DFT results

At the DFT-r2SCAN level, Al₄AsSb₃ [I4̄2m] shows a unit cell volume of 442.9 Å³ and a number of atoms in the cell of 16.
According to DFT-PBEsol, AgNiZn2 [P4/mmm] has a unit cell volume of 53.22 Å³ and a number of atoms in the cell of 4.
At the PET-MAD-S 1.6 (machine-learned potential) level, PdSe [P4₂/m] shows a unit cell volume (16 atoms) of 318.5 Å³ and a volume per atom of 19.91 Å³.
At the r2SCAN+rVV10 level, AsF₆B [R3] shows a unit cell volume (hexagonal axes) of 333.1 Å³ and a number of formula units Z of 3.